First-principles data

* orthorhombic HfTiMn (Imma): r2SCAN meta-GGA real part of the relative permittivity at 633 nm 2.3, imaginary part of the dielectric constant at a wavelength of 633 nm 26
* orthorhombic SrCu3Si (Imma): r2SCAN meta-GGA real part of the relative permittivity at 633 nm -6.9, imaginary part of the dielectric constant at a wavelength of 633 nm 17
* orthorhombic MoRh5 (Cmmm): r2SCAN meta-GGA real part of the relative permittivity at 633 nm -25, imaginary part of the dielectric constant at a wavelength of 633 nm 49
* orthorhombic Sc7Ir2Te2 (Imm2): r2SCAN meta-GGA real part of the relative permittivity at 633 nm 2.7, imaginary part of the dielectric constant at a wavelength of 633 nm 12
* tetragonal NiGe (P4/nmm): r2SCAN meta-GGA real part of the relative permittivity at 633 nm -4.2, imaginary part of the dielectric constant at a wavelength of 633 nm 27
* orthorhombic Sr4Pd5P5 (Cmcm): r2SCAN meta-GGA real part of the relative permittivity at 633 nm 0.05, imaginary part of the dielectric constant at a wavelength of 633 nm 9.1
* Y4Bi2SbAs (P2/m): r2SCAN+rVV10 real part of the relative permittivity at 633 nm 8.1, imaginary part of the dielectric constant at a wavelength of 633 nm 11
* orthorhombic BaSrAg4 (Immm): r2SCAN meta-GGA real part of the relative permittivity at 633 nm -8.1, imaginary part of the dielectric constant at a wavelength of 633 nm 13